Calculated properties

At the GGA-PBEsol level, cubic MnRuNiAl (F-43m) (+1.5% uniaxial strain along [001]) shows a net magnetic moment μ of 0.99 μB/atom. According to r²SCAN, monoclinic FrCr3S5 (C2/m) has a net magnetic moment μ of 0.33 μB/atom. At the HSEsol level, tetragonal Ba2MoCuN (P4/mmm) shows a net magnetic moment μ of 0.43 μB/atom. At the GGA-PBEsol level, orthorhombic Ir3Co4 (Imm2) (remark: not the ground state) shows a net magnetic moment μ of 0.73 μB/atom.